First-principles data

| Formula | Symmetry | Functional | Result |
|---|---|---|---|
| Ag$_2$MgAlTe$_4$ | #82 | r²SCAN+rVV10 | electric field gradient V$_{zz}$ at Mg -0.14 ×10²¹ V/m²; magnesium electric field gradient (EFG) asymmetry parameter 0.00; modulus of the magnesium nuclear quadrupole coupling e²Qq/h 0.690 MHz; max. NQR freq. (Mg) 0.207 MHz; electric field gradient V$_{zz}$ at Al 0.10 ×10²¹ V/m²; aluminum electric field gradient (EFG) asymmetry parameter 0.00 |
| Pd3Cu | Pm-3m | r²SCAN | electric field gradient V$_{zz}$ at Pd 1.29 ×10²¹ V/m²; palladium electric field gradient (EFG) asymmetry parameter 0.00; modulus of the palladium nuclear quadrupole coupling e²Qq/h 20.6 MHz; max. NQR freq. (Pd) 6.18 MHz; electric field gradient V$_{zz}$ at Cu 0.00 ×10²¹ V/m² |
| Cu$_2$MgIn$_2$S$_5$ | #8 | r²SCAN | electric field gradient V$_{zz}$ at Mg 0.78 ×10²¹ V/m²; magnesium electric field gradient (EFG) asymmetry parameter 0.99; modulus of the magnesium nuclear quadrupole coupling e²Qq/h 3.77 MHz; max. NQR freq. (Mg) 1.00 MHz |
| HfZr$_2$IrAu$_2$Al$_3$ | #38 | r²SCAN | electric field gradient V$_{zz}$ at Hf -10.5 ×10²¹ V/m²; modulus of the hafnium nuclear quadrupole coupling e²Qq/h 858 MHz; max. NQR freq. (Hf) 182 MHz; electric field gradient V$_{zz}$ at Zr -4.69 ×10²¹ V/m²; zirconium electric field gradient (EFG) asymmetry parameter 0.58 |
| Nb$_2$WMn | #123 | r²SCAN | electric field gradient V$_{zz}$ at Mn -1.95 ×10²¹ V/m²; manganese electric field gradient (EFG) asymmetry parameter 0.00; modulus of the manganese nuclear quadrupole coupling e²Qq/h 15.5 MHz; max. NQR freq. (Mn) 4.66 MHz |
| Fe$_4$NiIr | #11 | r²SCAN | electric field gradient V$_{zz}$ at Ni -4.41 ×10²¹ V/m²; nickel electric field gradient (EFG) asymmetry parameter 0.27; modulus of the nickel nuclear quadrupole coupling e²Qq/h 17.3 MHz; max. NQR freq. (Ni) 8.75 MHz |
| Ce$_8$CoS$_{17}$ | #12 | r²SCAN | electric field gradient V$_{zz}$ at Co -2.35 ×10²¹ V/m²; cobalt electric field gradient (EFG) asymmetry parameter 0.15; modulus of the cobalt nuclear quadrupole coupling e²Qq/h 23.8 MHz; max. NQR freq. (Co) 5.10 MHz |
| SrPt$_4$Sb$_6$ | #15 | r²SCAN | electric field gradient V$_{zz}$ at Sr -3.28 ×10²¹ V/m²; strontium electric field gradient (EFG) asymmetry parameter 0.39; modulus of the strontium nuclear quadrupole coupling e²Qq/h 24.2 MHz; max. NQR freq. (Sr) 3.98 MHz |
| Ga$_4$GeSb$_2$Te | #121 | r²SCAN+rVV10 | electric field gradient V$_{zz}$ at Te -3.86 ×10²¹ V/m²; tellurium electric field gradient (EFG) asymmetry parameter 0.00 |
| ordered In$_{0.75}$Ga$_{0.25}$Sb | #215 | r²SCAN+rVV10 | electric field gradient V$_{zz}$ at In 1.98 ×10²¹ V/m²; indium electric field gradient (EFG) asymmetry parameter 0.00; modulus of the indium nuclear quadrupole coupling e²Qq/h 36.9 MHz; max. NQR freq. (In) 6.15 MHz; electric field gradient V$_{zz}$ at Ga 0.00 ×10²¹ V/m²; electric field gradient V$_{zz}$ at Sb 3.70 ×10²¹ V/m² |
| Na3Li3MgCl8 | R-3m | r²SCAN | electric field gradient V$_{zz}$ at Na -0.34 ×10²¹ V/m²; sodium electric field gradient (EFG) asymmetry parameter 0.01; modulus of the sodium nuclear quadrupole coupling e²Qq/h 0.864 MHz; max. NQR freq. (Na) 0.432 MHz; electric field gradient V$_{zz}$ at Li 0.012 ×10²¹ V/m²; lithium electric field gradient (EFG) asymmetry parameter 0.32 |
| AgPdSn$_2$F$_{11}$ | #12 | r²SCAN | electric field gradient V$_{zz}$ at Ag 6.44 ×10²¹ V/m²; silver electric field gradient (EFG) asymmetry parameter 0.68; electric field gradient V$_{zz}$ at Sn -10.6 ×10²¹ V/m²; tin electric field gradient (EFG) asymmetry parameter 0.79 |
| Fr$_2$LiCr$_3$F$_{12}$ | #166 | r²SCAN+U | electric field gradient V$_{zz}$ at Cr -6.92 ×10²¹ V/m²; chromium electric field gradient (EFG) asymmetry parameter 0.09; modulus of the chromium nuclear quadrupole coupling e²Qq/h 25.1 MHz; max. NQR freq. (Cr) 12.6 MHz |
| CuZn$_2$F$_6$ | #58 | r²SCAN+U | electric field gradient V$_{zz}$ at Cu 28.0 ×10²¹ V/m²; copper electric field gradient (EFG) asymmetry parameter 0.06; modulus of the copper nuclear quadrupole coupling e²Qq/h 149 MHz; max. NQR freq. (Cu) 74.6 MHz; electric field gradient V$_{zz}$ at Zn -1.18 ×10²¹ V/m²; zinc electric field gradient (EFG) asymmetry parameter 0.42 |
| Sc$_3$Pd$_2$Al$_3$ | #189 | r²SCAN | electric field gradient V$_{zz}$ at Sc 2.37 ×10²¹ V/m²; scandium electric field gradient (EFG) asymmetry parameter 0.19; modulus of the scandium nuclear quadrupole coupling e²Qq/h 12.6 MHz; max. NQR freq. (Sc) 2.69 MHz; electric field gradient V$_{zz}$ at Pd 11.9 ×10²¹ V/m²; palladium electric field gradient (EFG) asymmetry parameter 0.00 |
| Sr2Pd2Cu15 | R-3m | r²SCAN | electric field gradient V$_{zz}$ at Sr 1.07 ×10²¹ V/m²; strontium electric field gradient (EFG) asymmetry parameter 0.00; modulus of the strontium nuclear quadrupole coupling e²Qq/h 7.91 MHz; max. NQR freq. (Sr) 1.32 MHz; electric field gradient V$_{zz}$ at Pd 4.02 ×10²¹ V/m²; palladium electric field gradient (EFG) asymmetry parameter 0.00 |
| MnIn$_2$SeS$_3$ | #1 | r²SCAN+rVV10 | electric field gradient V$_{zz}$ at Mn 1.27 ×10²¹ V/m²; manganese electric field gradient (EFG) asymmetry parameter 0.27; modulus of the manganese nuclear quadrupole coupling e²Qq/h 10.1 MHz; max. NQR freq. (Mn) 3.00 MHz; electric field gradient V$_{zz}$ at Se -19.5 ×10²¹ V/m²; selenium electric field gradient (EFG) asymmetry parameter 0.46 |
| Ca$_2$AgSi$_3$ | #69 | r²SCAN | electric field gradient V$_{zz}$ at Ag 14.7 ×10²¹ V/m²; silver electric field gradient (EFG) asymmetry parameter 0.05 |
| Mn$_2$FeReO$_6$ | #14 | r²SCAN+U | electric field gradient V$_{zz}$ at Re -21.5 ×10²¹ V/m²; rhenium electric field gradient (EFG) asymmetry parameter 0.92; modulus of the rhenium nuclear quadrupole coupling e²Qq/h 1009 MHz; max. NQR freq. (Re) 271 MHz |
| C3H12B5NO10 | P-1 | r²SCAN+rVV10 | electric field gradient V$_{zz}$ at N 2.22 ×10²¹ V/m²; nitrogen electric field gradient (EFG) asymmetry parameter 0.54; modulus of the nitrogen nuclear quadrupole coupling e²Qq/h 1.10 MHz; max. NQR freq. (N) 0.972 MHz |
| BaCaRhIn$_2$ | #123 | r²SCAN | electric field gradient V$_{zz}$ at Ba -0.56 ×10²¹ V/m²; barium electric field gradient (EFG) asymmetry parameter 0.00; modulus of the barium nuclear quadrupole coupling e²Qq/h 3.19 MHz; max. NQR freq. (Ba) 1.59 MHz; electric field gradient V$_{zz}$ at Ca -5.66 ×10²¹ V/m²; calcium electric field gradient (EFG) asymmetry parameter 0.00 |
| Zr$_2$Pt$_2$Ge | #127 | r²SCAN | electric field gradient V$_{zz}$ at Zr 9.53 ×10²¹ V/m²; zirconium electric field gradient (EFG) asymmetry parameter 0.71; modulus of the zirconium nuclear quadrupole coupling e²Qq/h 40.6 MHz; max. NQR freq. (Zr) 11.3 MHz; germanium electric field gradient (EFG) asymmetry parameter 0.00 |
| ScCoAs | #189 | r²SCAN | electric field gradient V$_{zz}$ at Sc 0.41 ×10²¹ V/m²; scandium electric field gradient (EFG) asymmetry parameter 0.23; modulus of the scandium nuclear quadrupole coupling e²Qq/h 2.17 MHz; max. NQR freq. (Sc) 0.463 MHz; electric field gradient V$_{zz}$ at Co -0.16 ×10²¹ V/m²; cobalt electric field gradient (EFG) asymmetry parameter 0.12 |
| WNiRh$_2$ | #59 | r²SCAN | electric field gradient V$_{zz}$ at W 5.96 ×10²¹ V/m²; tungsten electric field gradient (EFG) asymmetry parameter 0.32; electric field gradient V$_{zz}$ at Ni -2.71 ×10²¹ V/m²; nickel electric field gradient (EFG) asymmetry parameter 0.93; modulus of the nickel nuclear quadrupole coupling e²Qq/h 10.6 MHz; max. NQR freq. (Ni) 6.03 MHz |